First-principles data

Cr<sub>2</sub>MgO<sub>4</sub> (space group No. 63) by optB86b-vdW => shear modulus of a randomly oriented polycrystal 101 GPa, Young's modulus of a randomly oriented polycrystal 257 GPa, isotropic Poisson ratio ν 0.279, C<sub>11</sub> 348 GPa, C<sub>12</sub> 118 GPa, C<sub>13</sub> 74.6 GPa
MnUF<sub>6</sub>·3H<sub>2</sub>O (space group No. 15) by r²SCAN+U => incompressibility 51 GPa
AgMgSrBa (space group No. 38) by r2SCAN => calculated band gap 0.00 eV
PtAuSb (space group C2/m) by r2SCAN => ρλ product along the least favorable axis 15.1 ×10⁻¹⁶ Ω m²
LaCu2Al3 (space group Cmcm) by r2SCAN => 3p orbital population per Al atom (occupied states) 2.4, band center ε_3p − E<sub>F</sub> of occupied Al states -3.41 eV
W<sub>3</sub>Ta<sub>4</sub>Ti<sub>2</sub> (space group No. 164) by r2SCAN => unscreened Drude plasma energy 4.83 eV, smallest principal value of unscreened ħω_p 4.64 eV, first (lowest) plasmon energy 22.10 eV, fraction of incident sunlight absorbed by an opaque specimen 36 %, T<sub>vis</sub> of a 10 nm film 28 %, energy width ΔE of the hyperbolic window 0.00 eV
C20H30MnN16O4S2 (space group P-1) by r²SCAN+rVV10 => average volume of manganese atoms by Bader partitioning 10.2 Å³, average volume of carbon atoms by Bader partitioning 8.9 Å³, average volume of oxygen atoms by Bader partitioning 17.2 Å³, average volume of nitrogen atoms by Bader partitioning 13.3 Å³, average volume of hydrogen atoms by Bader partitioning 6.2 Å³, average volume of sulfur atoms by Bader partitioning 32.8 Å³
Pt<sub>4</sub>FeW (space group No. 123) by r2SCAN => N(E<sub>F</sub>) including spin-orbit coupling 0.59 per eV per atom, SOC-corrected cohesive energy 5.75 eV/atom
Au<sub>2</sub>ScLuO<sub>6</sub> (space group No. 10), at the lattice parameters of ScGaAu<sub>2</sub>O<sub>6</sub> by PBEsol => lowest zone-center optical phonon frequency (negative if imaginary) -70.36 cm^-1
Mo<sub>4</sub>WNb (space group No. 65) by PBEsol => Debye temperature derived from elastic moduli 428.9 K
amorphous 86.4SnO<sub>2</sub>·13.6Ga<sub>2</sub>O<sub>3</sub> by r²SCAN+rVV10 (remark: a learned potential made the glass) => Cahill-Pohl minimum thermal conductivity at 300 K 1.0 W m-1 K-1, κ<sub>min</sub> (Cahill-Pohl, high-T limit) 1.1 W m-1 K-1, P-wave velocity V<sub>P</sub> 5.40 km/s, transverse sound velocity v<sub>t</sub> 2.83 km/s
Al<sub>2</sub>CdBa<sub>2</sub>O<sub>6</sub> (space group No. 12) by r²SCAN+D3(BJ)-ATM => electron band mass 0.37 m0
HfNa<sub>2</sub>Te<sub>3</sub> (space group No. 12) by r²SCAN+rVV10 => shear elastic modulus 20 GPa, Young's modulus of elasticity 51 GPa
rock salt MgO, Sc replacing Mg adjacent to Al replacing Mg by HSE06 => binding energy E<sub>b</sub> (positive = bound) for (Al<sub>Mg</sub>–Sc<sub>Mg</sub>)[+2] from Al<sub>Mg</sub>[+1] + Sc<sub>Mg</sub>[+1] -0.45 eV, binding energy E<sub>b</sub> (positive = bound) for (Al<sub>Mg</sub>–Sc<sub>Mg</sub>)[+1] from Al<sub>Mg</sub>[+1] + Sc<sub>Mg</sub>[0] 0.05 eV
NpKRb<sub>2</sub>O<sub>4</sub> (space group No. 12) by r2SCAN => hole effective density of states (Nv) at 300 K 1.2e+21 cm⁻³, E(VB) − E(VB−1) in the spin channel of the valence-band maximum 0.50 eV, magnitude of the VBM offset between spin channels 1.73 eV
Sc<sub>6</sub>O<sub>2</sub>N (space group No. 148) by r2SCAN => shortest Sc–N bond length 2.21 Å, shortest Sc–O bond length 2.23 Å